Within r2SCAN+rVV10 with HSE06 band edges, a Mg vacancy (VMg) in Mg3Se2S in Cc (4a site, fractional coordinates 0.02, 0.42, 0.01, growth limit where the defect forms most readily) (remark: further charges may be stable) is found to have a defect formation enthalpy with the Fermi energy at midgap of 1.86 eV.
A Te vacancy (VTe) in defect chalcopyrite zinc gallium telluride in I-4 was studied in r2SCAN+rVV10 with HSE06 band edges, where its ZPL energy for electron capture by the +2 charge state equals 1.22 eV, its reorganisation energy λ for electron capture by a centre of charge +2 equals 0.63 eV, its mean phonon energy Eph for capture of an electron by the +2 charge state equals 6 meV, its lower bound on the Huang–Rhys factor S for electron capture in charge state +2 equals 99.1, its classical ΔEb for nonradiative electron capture at charge +2 equals 0.14 eV and its peak photon energy emitted if electron capture by the +2 charge state is radiative equals 0.59 eV.